Q: What does HSE06 give for valence-band holes in S5SnTb2 (Pbam, orthorhombic)?
A: The thermoelectric power at 900 K and a carrier density of 1e+18 cm⁻³ is 272 μV K⁻¹, the thermoelectric power at 900 K and a carrier density of 1e+19 cm⁻³ is 520 μV K⁻¹, the thermoelectric power at 900 K and a carrier density of 1e+20 cm⁻³ is 332 μV K⁻¹ and the thermoelectric power at 900 K and a carrier density of 1e+21 cm⁻³ is 153 μV K⁻¹.

Q: What does r2SCAN+U shifted to the HSE06 gap give for Cl8Li3MnNa3 (R-3m, rhombohedral)?
A: The optical absorption edge at 1 μm⁻¹ (direct transitions only) is 6.40 eV, the calculated offset of the absorption onset above the band gap is 0.79 eV, the optical absorption edge at 10 μm⁻¹ (direct transitions only) is 7.31 eV, the linear absorption coefficient (direct transitions, 589 nm) is 0.00 per μm and the ideal PCE at 0.5 μm absorber thickness (direct transitions only) is 0.0 %.

Q: What does r2SCAN+rVV10 give for Pt3Sn(111)/WO3(−101) (monoclinic tungsten trioxide type) (remark: this method failed a lab check: a work of adhesion's change between two substrates)?
A: The interfacial work of separation is 0.490 J/m^2, the work of adhesion (capped at twice the metal surface energy) is 0.494 J/m^2 and the contact angle (CA) is 135 °.

Q: What does LDA give for CsLi2P (R-3m, rhombohedral) (remark: doubtful: it includes the strain energy of another functional's geometry)?
A: The E_form is -0.58 eV per atom.

Q: What does r²SCAN give for AsBBa3O3 (P63/mmc, hexagonal)?
A: The 298 K rms displacement ⟨u_c²⟩^(1/2) of barium atoms is 0.112 Å, the √⟨u_⊥c²⟩ of Ba at 298 K is 0.101 Å, the 298 K rms displacement ⟨u_c²⟩^(1/2) of boron atoms is 0.106 Å, the √⟨u_⊥c²⟩ of B at 298 K is 0.078 Å, the 298 K rms displacement ⟨u_c²⟩^(1/2) of arsenic atoms is 0.102 Å and the √⟨u_⊥c²⟩ of As at 298 K is 0.110 Å.

Q: What does r²SCAN give for Ba5Sn3(112) surface (I4/mcm, tetragonal) (top layer a half layer of Ba, then Ba)?
A: The mean tensile surface stress (τ11 + τ22)/2 is 0.6 N/m.

Q: What does r²SCAN give for Ni4P4VZr4 (I4/m, tetragonal)?
A: The number of electrons in occupied 4d states per Zr atom is 3.3, the mean energy of the filled zirconium 4d states measured from the Fermi level is -2.76 eV, the number of electrons in occupied 3d states per V atom is 3.9, the mean energy of the filled vanadium 3d states measured from the Fermi level is -1.22 eV, the number of electrons in occupied 3d states per Ni atom is 8.9 and the mean energy of the filled nickel 3d states measured from the Fermi level is -2.18 eV.

Task: estimate the HSE06 result for Ba2CuWO6 (I4/mmm).
Answer: calculated band gap Eg 3.71 eV

Q: What does r²SCAN give for BaO5Os (Imm2, orthorhombic)?
A: The a-axis hole effective mass is 3.6 mₑ, the b-axis hole effective mass is 7.9 mₑ and the mh* along c is 20 mₑ.

Q: What does r2SCAN + SOC give for holes in In3GaF6 (Fmmm) (remark: The undoped crystal's own electrons and holes change the coefficient by 10 μV/K or more up to 10¹⁸ per cm³ at 900 K, and the second set's often at heavier doping and lower temperature too. Those values hang on the gap, and on giving electrons and holes the same relaxation time. r2SCAN usually makes a gap too narrow. HSE06 gives these bands a gap of 1.83 eV)?
A: The largest ratio of power factor to scattering time at room temperature is 13 ×10¹⁰ W/(m K² s), the largest ratio of power factor to scattering time at 600 K is 28 ×10¹⁰ W/(m K² s) and the largest ratio of power factor to scattering time at 900 K is 41 ×10¹⁰ W/(m K² s).

Q: What does r2SCAN+rVV10 give for RbCdBr3 (Pnma)?
A: The VB1–VB2 splitting is 0.00 eV.

Task: estimate the r2SCAN + SOC result for electrons in SiAs2Te4 (R-3m) (remark: The undoped crystal's own electrons and holes change the coefficient by 10 μV/K or more up to 10²⁰ per cm³ at 300 K, up to 10²⁰ at 600 K and up to 10²¹ at 900 K, and the second set's often at heavier doping and lower temperature too. Those values hang on the overlap, and on giving electrons and holes the same relaxation time. r2SCAN can close a real gap. HSE06 gives these bands a gap of 0.02 eV).
Answer: thermoelectric power at room temperature and a carrier density of 1e+20 cm⁻³ -72 μV K⁻¹ and thermoelectric power at room temperature and a carrier density of 1e+21 cm⁻³ -62 μV K⁻¹

Task: estimate the r2SCAN+U result for Cu17Mg7O24 (Pmm2, orthorhombic).
Answer: E_form -1.44 eV per atom

Task: estimate the PBEsol result for AgBaFSe (P4/nmm, tetragonal).
Answer: G_Hill 25.34 GPa, Hill Young's modulus EH 66.00 GPa, C11 102.7 GPa, C12 31.35 GPa and C13 43.96 GPa

Task: estimate the r2SCAN+rVV10 result for BaSr2I6 (C2/m).
Answer: mean Bader charge on barium atoms 1.50 e, mean Bader charge on strontium atoms 1.55 e and mean Bader charge on iodine atoms -0.77 e

Q: What does r2SCAN+U give for CeK4O12Pu3 (C2/m, monoclinic)?
A: The E_form is -2.78 eV per atom.

Task: estimate the TASK result for α-AgGaO2 (R-3m) (+0.8% uniaxial strain along [0001]).
Answer: electron effective mass m* 0.37 mₑ

Q: What does r²SCAN give for MnO8Pb2Sb (C2/m, monoclinic)?
A: The density of electronic states at εF is 0.071 per eV per atom.

Q: What does r2SCAN+U+rVV10 give for C2H12Fe2N2O10P2 (P21/c, monoclinic)?
A: The number of electrons in occupied 2p states per N atom is 3.9, the centre of gravity of the occupied N 2p states with respect to the top of the valence band is -7.01 eV, the number of electrons in occupied 1s states per H atom is 0.5, the centre of gravity of the occupied H 1s states with respect to the top of the valence band is -6.16 eV, the number of electrons in occupied 3d states per Fe atom is 5.6 and the centre of gravity of the occupied Fe 3d states with respect to the top of the valence band is -5.76 eV.

Q: What does r²SCAN give for Ag2MgSrZn2 (P-3m1, trigonal)?
A: The width of the hyperbolic frequency range is 0.20 eV and the avg. Im ε_inter for λ from 800 to 2500 nm is 21.

Q: What does r²SCAN give for Fe6Ge6Mn (Immm, orthorhombic)?
A: The ρ × λ (worst axis) is 20.3 ×10⁻¹⁶ Ω m² and the degree of transport spin polarisation is 38 %.

Task: estimate the r2SCAN+rVV10 result for RbZnBr3 (Cmc21).
Answer: electron effective mass mn* (density of states) 0.35 mₑ, Nc at room temperature 5.2e+18 per cm³, splitting between the lowest and second-lowest conduction bands 0.75 eV, hole effective mass 2.1 mₑ, mh* (DOS) 3.8 mₑ and valence-band effective DOS at room temperature 1.9e+20 per cm³

Task: estimate the r2SCAN+rVV10 result for CdIn4P4S (R3m, rhombohedral).
Answer: VB1–VB2 splitting 0.00 eV

Q: What does r²SCAN give for K3NaNp2O6 (C2/c)?
A: The minimum neptunium–oxygen bond distance d_min is 2.27 Å, the minimum sodium–oxygen bond distance d_min is 2.53 Å and the minimum potassium–oxygen bond distance d_min is 2.64 Å.

Task: estimate the r²SCAN result for GeRuS (Pmn21, orthorhombic) (calculated at 300 K).
Answer: κL,a 24 W/m-K, b-axis lattice thermal conductivity 18 W/m-K and LTC along the c-axis 17 W/m-K

Q: What does r²SCAN give for YAgMo2O8 (silver yttrium molybdate) (P-1, triclinic)?
A: The electron effective mass m* is 1.90 mₑ.

Task: estimate the r²SCAN result for Nb2RuZr2 (R3m, rhombohedral).
Answer: volume per atom 18.4 Å³ per atom

Task: estimate the r²SCAN result for CoY3Zn2 (Pnma, orthorhombic).
Answer: cobalt electric field gradient (Vzz) -1.03 ×10²¹ V/m², electric field gradient asymmetry η at the cobalt nucleus 0.21, size of the Co NMR quadrupolar coupling CQ 10.5 MHz and highest nuclear quadrupole resonance frequency of cobalt 2.23 MHz

Task: estimate the r²SCAN result for LaO12Sr3V3 (Cm, monoclinic).
Answer: electron effective mass m* 5.20 mₑ

Q: What does HSE06+D3(BJ) give for Se6TaTi2 (C2/m, monoclinic) ((001)-plane biaxial strain: -3.6%)?
A: The volume per atom is 20.2 Å³ per atom.

Q: What does r²SCAN give for Au5Rb (P6/mmm, hexagonal)?
A: The elastic shear modulus is 27.3 GPa and the modulus of elasticity is 74 GPa.

Q: What does r²SCAN give for F12K2RhZn3 (C2/m, monoclinic)?
A: The potassium electric field gradient (Vzz) is 1.23 ×10²¹ V/m², the electric field gradient asymmetry η at the potassium nucleus is 0.79, the size of the K NMR quadrupolar coupling CQ is 1.80 MHz, the highest nuclear quadrupole resonance frequency of potassium is 0.989 MHz, the rhodium electric field gradient (Vzz) is -24.2 ×10²¹ V/m² and the electric field gradient asymmetry η at the rhodium nucleus is 0.13.